Crystal; Symmetry; System; Theory; Result
Mg2AgGe2; P4/mbm; -; r²SCAN; "average Bader volume of Mg 6.8 Å³; average Bader volume of Ag 24.5 Å³; average Bader volume of Ge 28.8 Å³"
SrAg4Zn; P-6m2; (0001) biaxial strain, ε = +3%; rMS-RPBEl; mean atomic volume 22.1 A^3/atom
Cu2AuAsSe4; I-42m; -; r²SCAN; mean atomic volume 22.6 A^3/atom
Sc3AsS; Pnma; -; r²SCAN; heat of formation -1.50 eV per atom
BaYAgTe2S; Cmcm; at 600 K; r²SCAN+rVV10; "median mean free path of heat carriers 15 nm; median group velocity vg of the heat carriers 1.9 km/s; median lifetime of the phonons responsible for heat conduction 7.8 ps"
MnSe2O5; C2/c; (11-1) surface, ending in O over Se; r²SCAN+U; m_loc of the uppermost Mn sites 4.16 Bohr magnetons
(H3O)CdCl3 (001); Pnma; outermost layer H2Cl, subsurface O and, on the other side, outermost layer Cl, subsurface Cl and Cd; r²SCAN+rVV10; "avg. surface energy γs 0.22 J/m²; depth of empty surface states below the conduction band minimum 0.14 eV; average of the principal surface stresses (mean of both faces, tension positive) 0.3 N/m"
La21Mn8Sn7C12; Fm-3m; -; r²SCAN; Mn spin moment magnitude (with SOC) 2.18 Bohr magnetons